compound & symmetry & case & functional & result \\
\hline
Co$_{3}$V$_{2}$O$_{8}$ (cobalt vanadium oxide) & Cmc2$_{1}$, #36 & at 600 K & r2SCAN+U & 50% quantile of the κ$_{L}$-weighted phonon frequency distribution for a 100 nm grain size 75 cm-1; 90% quantile of the κ$_{L}$-weighted phonon frequency distribution for a 100 nm grain size 187 cm-1 \\
BaHo$_{2}$PdO$_{5}$ (barium holmium palladium oxide) & P4/mbm, #127 & at 600 K & r2SCAN meta-GGA & 50% quantile of the κ$_{L}$-weighted phonon frequency distribution for a 100 nm grain size 78 cm-1; 90% quantile of the κ$_{L}$-weighted phonon frequency distribution for a 100 nm grain size 407 cm-1 \\
Ca2CoWO6 & P21/c & at 600 K & r2SCAN+U & 50% quantile of the κ$_{L}$-weighted phonon frequency distribution for a 100 nm grain size 78 cm-1; 90% quantile of the κ$_{L}$-weighted phonon frequency distribution for a 100 nm grain size 316 cm-1 \\
CuRhSiS4 & Imma & at 600 K & r2SCAN meta-GGA & 50% quantile of the κ$_{L}$-weighted phonon frequency distribution for a 100 nm grain size 79 cm-1; 90% quantile of the κ$_{L}$-weighted phonon frequency distribution for a 100 nm grain size 211 cm-1 \\
Sr4CrTaO8 & Cmmm & at 300 K & r2SCAN+U & 50% quantile of the κ$_{L}$-weighted phonon frequency distribution for a 100 nm grain size 116 cm-1; 90% quantile of the κ$_{L}$-weighted phonon frequency distribution for a 100 nm grain size 381 cm-1 \\
Na$_{2}$TeO$_{4}$ & Pbcn, #60 & at 300 K & r2SCAN meta-GGA & 50% quantile of the κ$_{L}$-weighted phonon frequency distribution for a 100 nm grain size 83 cm-1; 90% quantile of the κ$_{L}$-weighted phonon frequency distribution for a 100 nm grain size 416 cm-1 \\
Zr-Ni-Ru-Bi compound Zr$_{2}$NiRuBi$_{2}$ & I$\bar{4}$2d, #122 & at 300 K & r2SCAN meta-GGA & 50% quantile of the κ$_{L}$-weighted phonon frequency distribution for a 100 nm grain size 66 cm-1; 90% quantile of the κ$_{L}$-weighted phonon frequency distribution for a 100 nm grain size 150 cm-1 \\
Zn2(AsO4)(OH) & P-1 & at 300 K & r2SCAN meta-GGA & 50% quantile of the κ$_{L}$-weighted phonon frequency distribution for a 100 nm grain size 57 cm-1; 90% quantile of the κ$_{L}$-weighted phonon frequency distribution for a 100 nm grain size 172 cm-1 \\
langasite-type La$_{3}$Ga$_{5}$HfO$_{14}$ & - & at 300 K & r2SCAN meta-GGA & 50% quantile of the κ$_{L}$-weighted phonon frequency distribution for a 100 nm grain size 61 cm-1; 90% quantile of the κ$_{L}$-weighted phonon frequency distribution for a 100 nm grain size 283 cm-1 \\
RbBaPO$_{4}$ & Pnma, #62 & at 300 K & r2SCAN meta-GGA & 50% quantile of the κ$_{L}$-weighted phonon frequency distribution for a 100 nm grain size 50 cm-1; 90% quantile of the κ$_{L}$-weighted phonon frequency distribution for a 100 nm grain size 181 cm-1 \\
TiSnGeO$_{6}$ & P$\bar{3}$1c, #163 & at 300 K & r2SCAN meta-GGA & 50% quantile of the κ$_{L}$-weighted phonon frequency distribution for a 100 nm grain size 113 cm-1; 90% quantile of the κ$_{L}$-weighted phonon frequency distribution for a 100 nm grain size 273 cm-1 \\
CaMoSbO6 & C2/c & at 300 K & r2SCAN+U & 50% quantile of the κ$_{L}$-weighted phonon frequency distribution for a 100 nm grain size 75 cm-1; 90% quantile of the κ$_{L}$-weighted phonon frequency distribution for a 100 nm grain size 264 cm-1 \\
AgMgPt$_{2}$O$_{6}$ (silver magnesium platinum oxide) & Cmmm, #65 & at 600 K & r2SCAN meta-GGA & 50% quantile of the κ$_{L}$-weighted phonon frequency distribution for a 100 nm grain size 103 cm-1; 90% quantile of the κ$_{L}$-weighted phonon frequency distribution for a 100 nm grain size 334 cm-1 \\
C-type Nd$_{2}$O$_{3}$ & - & at 600 K & r2SCAN meta-GGA & 50% quantile of the κ$_{L}$-weighted phonon frequency distribution for a 100 nm grain size 55 cm-1; 90% quantile of the κ$_{L}$-weighted phonon frequency distribution for a 100 nm grain size 133 cm-1 \\
MgBe2N2 & P-3m1 & at 300 K & r2SCAN meta-GGA & 50% quantile of the κ$_{L}$-weighted phonon frequency distribution for a 100 nm grain size 279 cm-1; 90% quantile of the κ$_{L}$-weighted phonon frequency distribution for a 100 nm grain size 521 cm-1 \\
PtP$_{2}$O$_{7}$ & P2$_{1}$/c, #14 & at 300 K & r2SCAN meta-GGA & 50% quantile of the κ$_{L}$-weighted phonon frequency distribution for a 100 nm grain size 68 cm-1; 90% quantile of the κ$_{L}$-weighted phonon frequency distribution for a 100 nm grain size 173 cm-1 \\
KCuPO$_{4}$ & Cmce, #64 & at 300 K & r2SCAN meta-GGA & 50% quantile of the κ$_{L}$-weighted phonon frequency distribution for a 100 nm grain size 58 cm-1; 90% quantile of the κ$_{L}$-weighted phonon frequency distribution for a 100 nm grain size 268 cm-1 \\
Ca$_{2}$SnO$_{2}$S$_{2}$ & C2/m, #12 & at 600 K & r2SCAN meta-GGA & 50% quantile of the κ$_{L}$-weighted phonon frequency distribution for a 100 nm grain size 74 cm-1; 90% quantile of the κ$_{L}$-weighted phonon frequency distribution for a 100 nm grain size 294 cm-1 \\
SrHfWO6 & P-31c & at 600 K & r2SCAN meta-GGA & 50% quantile of the κ$_{L}$-weighted phonon frequency distribution for a 100 nm grain size 54 cm-1; 90% quantile of the κ$_{L}$-weighted phonon frequency distribution for a 100 nm grain size 203 cm-1 \\
PdS$_{2}$O$_{7}$ & P2$_{1}$/c, #14 & at 300 K & r2SCAN meta-GGA & 90% quantile of the κ$_{L}$-weighted phonon frequency distribution for a 100 nm grain size 110 cm-1 \\
CoMn(PO4)2 & P21/m & at 600 K & r2SCAN+U & 50% quantile of the κ$_{L}$-weighted phonon frequency distribution for a 100 nm grain size 81 cm-1; 90% quantile of the κ$_{L}$-weighted phonon frequency distribution for a 100 nm grain size 245 cm-1 \\
Na6PbO5 & I4mm & at 300 K & r2SCAN meta-GGA & 50% quantile of the κ$_{L}$-weighted phonon frequency distribution for a 100 nm grain size 66 cm-1; 90% quantile of the κ$_{L}$-weighted phonon frequency distribution for a 100 nm grain size 212 cm-1 \\
MgGa$_{2}$Te$_{4}$ (magnesium gallium telluride) & P$\bar{4}$2m, #111 & at 600 K & r2SCAN+rVV10 & 50% quantile of the κ$_{L}$-weighted phonon frequency distribution for a 100 nm grain size 41 cm-1; 90% quantile of the κ$_{L}$-weighted phonon frequency distribution for a 100 nm grain size 84 cm-1 \\
Ba$_{3}$Mn$_{2}$O$_{6}$ (barium manganese oxide) & I4/mmm, #139 & at 300 K & r2SCAN+U & 50% quantile of the κ$_{L}$-weighted phonon frequency distribution for a 100 nm grain size 76 cm-1; 90% quantile of the κ$_{L}$-weighted phonon frequency distribution for a 100 nm grain size 295 cm-1 \\